First-principles data

Crystal, Symmetry, Method, "Relative spread of the superconducting gap over the Fermi surface (r2SCAN, with any SOC correction) [%]", "Clean-limit London penetration depth (r2SCAN, with any spin-orbit correction) [nm]", "Clean-limit coherence length (r2SCAN, with any SOC correction) [nm]", "Product λ⟨ω²⟩ of EPC constant and mean square phonon frequency in r2SCAN, with any SOC correction [meV²]", "Logarithmic average phonon frequency ω_log in r2SCAN, including any spin-orbit correction [meV]"
CMoTc6, P3m1, r²SCAN, 32, 52, 22, 446, 17.6